Calculated properties

compound	space group	method	result
ordered Zr0.25Ti0.75N	Pmmm, No. 47	DFT (PBEsol)	unit-cell volume (8 atoms) 79.90 Å³
rutile-type ZrO2	-	DFT (PBE)	conventional cell volume 78.70 Å³; number of atoms in the cell 6
TaPdGa	F-43m, No. 216	DFT (r2SCAN)	volume of the unit cell 213.8 Å³; number of formula units Z 4
LaNi2Ge2	I4/mmm, No. 139	DFT (r2SCAN)	unit cell volume 173.2 Å³; number of atoms in the cell 10
PbGe3	Cmcm, No. 63	DFT-LDA	cell volume (16 atoms) 430.7 Å³; volume per atom 26.92 Å³
Ni2CuSn	F-43m, No. 216	r2SCAN+rVV10	unit cell volume (16 atoms) 206.8 Å³
YAu3Ga2	C2/m, No. 12	DFT (r2SCAN)	unit cell volume (24 atoms) 454.0 Å³
CsRbMgCrH6	P3m1, No. 156	DFT (PBEsol)	conventional cell volume (10 atoms) 163.4 Å³; volume per atom 16.34 Å³
natisite-type Li2VSiO5	-	DFT (PBE)	volume of the unit cell (Z = 2) 184.9 Å³
Fe2Pt2Ni3	I4/mmm	DFT (PBEsol)	unit cell volume (14 atoms) 170.5 Å³; volume per atom 12.18 Å³
Cs2BaMg2S4	C2/m, No. 12	DFT-LDA	unit cell volume 526.0 Å³; number of formula units Z 2; volume per atom 29.22 Å³
Li2HgSiS3Te	Cm, No. 8	DFT (PBEsol)	unit-cell volume (16 atoms) 356.2 Å³